First-principles data

Q: What does DD-r²SCANH give for orthorhombic dicalcium silicate (Ca2SiO4) (space group #55)?
A: The DD-r2SCANH minimum direct gap minus fundamental gap is 0.13 eV.

Q: What does DD-r²SCANH with spin-orbit coupling give for orthorhombic As2GaLa (space group #36)?
A: The DD-r2SCANH minimum direct gap minus fundamental gap is 0.00 eV.

Task: estimate the DD-r²SCANH with spin-orbit coupling result for Bi2O3 (space group P-421c).
Answer: DD-r2SCANH minimum direct gap minus fundamental gap 0.00 eV

Q: What does DD-r²SCANH with spin-orbit coupling give for monoclinic S2SeTeW2 (space group #6)?
A: The DD-r2SCANH minimum direct gap minus fundamental gap is 0.27 eV.

Task: estimate the DD-r²SCANH with spin-orbit coupling result for ZnBe2Te3 (space group Cc).
Answer: DD-r2SCANH minimum direct gap minus fundamental gap 0.45 eV

Q: What does DD-r²SCANH with spin-orbit coupling give for Na6OTe2 (space group P-3m1)?
A: The DD-r2SCANH minimum direct gap minus fundamental gap is 0.04 eV.

Q: What does DD-r²SCANH with spin-orbit coupling give for orthorhombic Al5Sb3Te3 (space group #25)?
A: The DD-r2SCANH minimum direct gap minus fundamental gap is 0.10 eV.

Task: estimate the DD-r²SCANH with spin-orbit coupling result for HfSiO4 (space group I41/amd).
Answer: DD-r2SCANH minimum direct gap minus fundamental gap 0.40 eV